Simulation summary

r²SCAN+SOC predicts that BaAu2GeSe2S2 [C2, No. 5] has a valence spin splitting of 22 meV, a valence spin splitting coefficient α of 0.29 eV Å, a conduction spin splitting of 0.00 meV and a conduction spin splitting coefficient α of 0.23 eV Å.
r²SCAN+SOC predicts that Ra2TeF2 [I4/mmm, No. 139] has a valence spin splitting of 0.00 meV, a valence spin splitting coefficient α of 0.00 eV Å, a conduction spin splitting of 0.00 meV and a conduction spin splitting coefficient α of 0.00 eV Å.
r²SCAN+SOC gives C12H8N2NaO8P [P-1, No. 2] a valence spin splitting of 0.00 meV, a valence spin splitting coefficient α of 0.00 eV Å, a conduction spin splitting of 0.00 meV and a conduction spin splitting coefficient α of 0.00 eV Å.
r²SCAN+SOC predicts that C10H14ClNO3 [P21] has a valence spin splitting of 0.00 meV and a conduction spin splitting of 0.00 meV.
r²SCAN+SOC gives HgGaAlTe2Se2 [C2, No. 5] a valence spin splitting of 10 meV, a valence spin splitting coefficient α of 0.42 eV Å, a conduction spin splitting of 7 meV and a conduction spin splitting coefficient α of 0.29 eV Å.
r²SCAN+SOC predicts that BiMgO2F [P21/m, No. 11] has a valence spin splitting of 0.00 meV, a valence spin splitting coefficient α of 0.00 eV Å, a conduction spin splitting of 0.00 meV and a conduction spin splitting coefficient α of 0.00 eV Å.
r²SCAN+SOC gives Hg2GeTe4 [I-4] a valence spin splitting of 8 meV, a valence spin splitting coefficient α of 0.76 eV Å, a conduction spin splitting of 2 meV and a conduction spin splitting coefficient α of 0.46 eV Å.
r²SCAN+SOC gives C5H6N3NaO7 [P21/m, No. 11] a valence spin splitting of 0.00 meV, a valence spin splitting coefficient α of 0.00 eV Å, a conduction spin splitting of 0.00 meV and a conduction spin splitting coefficient α of 0.00 eV Å.
r²SCAN+SOC gives Li2TlAsS4 [I-42m, No. 121] a valence spin splitting of 17 meV and a conduction spin splitting of 0.00 meV.
r²SCAN+SOC gives melilite-type Sr2ZnGe2O7 a valence spin splitting of 1 meV and a conduction spin splitting of 0.00 meV.
r²SCAN+SOC gives C37H28O4 [I-4, No. 82] a valence spin splitting of 0.00 meV and a conduction spin splitting of 0.00 meV.
r²SCAN+SOC predicts that Fr2BaP2O6 [R-3m, No. 166] has a valence spin splitting of 0.00 meV, a valence spin splitting coefficient α of 0.00 eV Å, a conduction spin splitting of 0.00 meV and a conduction spin splitting coefficient α of 0.00 eV Å.
r²SCAN+SOC gives Ra(BF4)2 [C2/m, No. 12] a valence spin splitting of 0.00 meV, a valence spin splitting coefficient α of 0.00 eV Å, a conduction spin splitting of 0.00 meV and a conduction spin splitting coefficient α of 0.00 eV Å.
r²SCAN+SOC gives RbK2InCl4 [P2/m, No. 10] a valence spin splitting of 0.00 meV, a valence spin splitting coefficient α of 0.00 eV Å, a conduction spin splitting of 0.00 meV and a conduction spin splitting coefficient α of 0.00 eV Å.
r²SCAN+SOC gives C26H36Cd2N2Se6 [P-1, No. 2] a valence spin splitting of 0.00 meV, a valence spin splitting coefficient α of 0.00 eV Å, a conduction spin splitting of 0.00 meV and a conduction spin splitting coefficient α of 0.00 eV Å.
r²SCAN+SOC gives Na3H2F [P-3m1] a valence spin splitting of 0.00 meV, a valence spin splitting coefficient α of 0.00 eV Å, a conduction spin splitting of 0.00 meV and a conduction spin splitting coefficient α of 0.00 eV Å.
r²SCAN+SOC predicts that Tl2CaF8 [C2/m, No. 12] has a valence spin splitting of 0.00 meV, a valence spin splitting coefficient α of 0.00 eV Å, a conduction spin splitting of 0.00 meV and a conduction spin splitting coefficient α of 0.00 eV Å.
r²SCAN+SOC predicts that Zn3GaB6PO12 [R3m, No. 160] has a valence spin splitting of 0.00 meV and a conduction spin splitting of 0.00 meV.
r²SCAN+SOC predicts that Ti(TeO3)2 [P21/c] has a valence spin splitting of 0.00 meV, a valence spin splitting coefficient α of 0.00 eV Å, a conduction spin splitting of 0.00 meV and a conduction spin splitting coefficient α of 0.00 eV Å.
r²SCAN+SOC predicts that Na7O2I2Cl [I4/mmm, No. 139] has a valence spin splitting of 0.00 meV, a valence spin splitting coefficient α of 0.00 eV Å, a conduction spin splitting of 0.00 meV and a conduction spin splitting coefficient α of 0.00 eV Å.
r²SCAN+SOC gives Ba3AsP [Cmmm] a valence spin splitting of 0.00 meV, a valence spin splitting coefficient α of 0.00 eV Å, a conduction spin splitting of 0.00 meV and a conduction spin splitting coefficient α of 0.00 eV Å.
r²SCAN+SOC predicts that C7H3OClF2 [P-1, No. 2] has a valence spin splitting of 0.00 meV, a valence spin splitting coefficient α of 0.00 eV Å, a conduction spin splitting of 0.00 meV and a conduction spin splitting coefficient α of 0.00 eV Å.
r²SCAN+SOC gives SnF4 [Ccce, No. 68] a valence spin splitting of 0.00 meV, a valence spin splitting coefficient α of 0.00 eV Å, a conduction spin splitting of 0.00 meV and a conduction spin splitting coefficient α of 0.00 eV Å.
r²SCAN+SOC gives Na6Mg(SO4)4 [P21/c] a valence spin splitting of 0.00 meV, a valence spin splitting coefficient α of 0.00 eV Å, a conduction spin splitting of 0.00 meV and a conduction spin splitting coefficient α of 0.00 eV Å.
r²SCAN+SOC gives LSO (Lu2SiO5) a valence spin splitting of 0.00 meV, a valence spin splitting coefficient α of 0.00 eV Å, a conduction spin splitting of 0.00 meV and a conduction spin splitting coefficient α of 0.00 eV Å.
r²SCAN+SOC gives CaTaAsO6 [P-31c, No. 163] a valence spin splitting of 0.00 meV, a valence spin splitting coefficient α of 0.00 eV Å, a conduction spin splitting of 0.00 meV and a conduction spin splitting coefficient α of 0.00 eV Å.
r²SCAN+SOC predicts that Hg3PI3 [Pm, No. 6] has a valence spin splitting of 19 meV, a valence spin splitting coefficient α of 0.66 eV Å, a conduction spin splitting of 9 meV and a conduction spin splitting coefficient α of 0.30 eV Å.
r²SCAN+SOC gives C11H12ClF3N2O2RuS [P-1, No. 2] a valence spin splitting of 0.00 meV, a valence spin splitting coefficient α of 0.00 eV Å, a conduction spin splitting of 0.00 meV and a conduction spin splitting coefficient α of 0.00 eV Å.
r²SCAN+SOC predicts that TlSrO2Br [P21/m, No. 11] has a valence spin splitting of 0.00 meV, a valence spin splitting coefficient α of 0.00 eV Å, a conduction spin splitting of 0.00 meV and a conduction spin splitting coefficient α of 0.00 eV Å.
r²SCAN+SOC predicts that C16H17ClO2Sn [Cc, No. 9] has a valence spin splitting of 0.00 meV and a conduction spin splitting of 6 meV.
r²SCAN+SOC gives Cs2Sr2BiP [P4mm, No. 99] a valence spin splitting of 0.00 meV, a conduction spin splitting of 0.00 meV and a conduction spin splitting coefficient α of 0.14 eV Å.
r²SCAN+SOC predicts that C4H6N7NaO2 [P21/c, No. 14] has a valence spin splitting of 0.00 meV, a valence spin splitting coefficient α of 0.00 eV Å, a conduction spin splitting of 0.00 meV and a conduction spin splitting coefficient α of 0.00 eV Å.